Calculated properties

1. DyWB₄ [Pbam, No. 55]: r2SCAN static dielectric constant 35.6
2. lanthanum copper oxyselenide [P4/nmm, No. 129]: r2SCAN formation energy -2.22 eV per atom
3. V₂MoC₃ [P6₃/mmc, No. 194]: r2SCAN density 6.82 g/cm³, energy above competing phases 40 meV/atom, cohesive energy 6.72 eV/atom, states at Fermi level 0.27 per eV per atom
4. rubidium lead trichloride [R-3, No. 148]: r2SCAN+rVV10 electron mass (in the ab plane) 0.75 m_e, electron mass (along c) 1.3 m_e
5. C14H26MgO20S2 [P-1]: r2SCAN+rVV10 mean Bader basin volume (Mg) 4.5 Å³, mean Bader basin volume (H) 2.8 Å³, mean Bader basin volume (C) 9.1 Å³, mean Bader basin volume (O) 18.0 Å³, mean Bader basin volume (S) 5.2 Å³
6. PbAc2Br2 [R-3m]: r2SCAN+rVV10 shifted to the HSE06 gap computed onset above band gap 0.22 eV, onset of direct absorption at 10 per μm 1.03 eV, direct absorption at 589 nm 20 per μm, efficiency of an ideal solar cell 0.5 μm thick by direct absorption 20.0 %
7. KTl₂Np₃O₁₂ [R-3m, No. 166]: r2SCAN shifted to the HSE06 gap with spin–orbit coupling computed onset above band gap 0.28 eV, onset of direct absorption at 10 per μm 2.98 eV, direct absorption at 589 nm 0.42 per μm, efficiency of an ideal solar cell 0.5 μm thick by direct absorption 16.6 %
8. pyrochlore Ca₂Ta₂O₇(100) covered by triclinic HfZrO₄(001) [baddeleyite (001)]: r2SCAN+rVV10 with HSE06 band edges valence offset (film less substrate) -2.42 eV, conduction offset (film less substrate) -0.759 eV
9. GeTe [Pnma], (011) surface: r2SCAN+D4 surface energy 0.30 J/m²
10. Ta₃GeB [Cmcm, No. 63]: r2SCAN interband ε2 (0.5 eV) 56, interband ε2 (0.75 eV) 44, interband ε2 (1 eV) 38, interband ε2 (1.25 eV) 35, interband ε2 (1.5 eV) 30, interband ε2 (2 eV) 20
11. orthorhombic Sr₃GeO(100)/cubic GaAs(110): r2SCAN+rVV10 work of separation 1.13 J/m², shortest distance across 2.31 Å, interface dipole -2.60 eV
12. Co₂(TeO₃)F₂ [Pnma, No. 62]: r2SCAN+U rms displacement along one axis at 298 K (Co) 0.078 Å, rms displacement along one axis at 298 K (Te) 0.074 Å, rms displacement along one axis at 298 K (O) 0.094 Å, rms displacement along one axis at 298 K (F) 0.103 Å
13. barium vanadium trisulfide [Cc, No. 9]: r2SCAN highest phonon frequency 484 cm-1, highest longitudinal phonon frequency at gamma 484 cm-1, mean phonon frequency 201 cm-1, Debye temperature of the mean phonon frequency 386 K, widest phonon gap 63 cm-1, zero point energy 37.4 meV/atom
14. cesium hexafluorostannate(IV) [P-3m1, No. 164]: r2SCAN bulk over shear modulus 2.05, longitudinal sound speed 2.94 km/s, transverse sound speed 1.60 km/s, mean sound speed 1.78 km/s, Debye temperature 198 K, minimum lattice thermal conductivity 0.48 W/(m K)
15. InGa₂Se₄ [P-42m, No. 111]: r2SCAN+rVV10 interband ε2 (0.5 eV) 4.7, interband ε2 (0.75 eV) 4.3, interband ε2 (1 eV) 1.1, interband ε2 (1.25 eV) 0.29, interband ε2 (1.5 eV) 1.3, interband ε2 (2 eV) 0.53
16. MnNi₂Pd₆ [C2/m, No. 12]: r2SCAN field gradient Vzz (Mn) -2.06 ×10²¹ V/m², field gradient's asymmetry (Mn) 0.10, quadrupole coupling size (Mn) 16.4 MHz, highest NQR line (Mn) 4.91 MHz, field gradient Vzz (Ni) 2.56 ×10²¹ V/m², field gradient's asymmetry (Ni) 0.15